Computed values

Crystal  Symmetry  Functional  Result  experiment
rock-salt lead(II) telluride  -  r2SCAN0  enthalpy of formation -0.5 eV atom⁻¹  formation enthalpy -0.366 eV/atom (298 K)
AgNiCu2  No. 25  GGA-PBEsol  N(E) within ~0.2 eV of E_F 0.505 states/eV per atom; avg. Fermi velocity v_F 4.881 10⁵ m/s; Hill-averaged shear modulus G_H 45.78 GPa; modulus of elasticity (Hill average) 125.6 GPa; polarization-averaged intraband plasma energy 5.649 eV; orientation-averaged ρλ product 9.670 10⁻¹⁶ Ω m²  -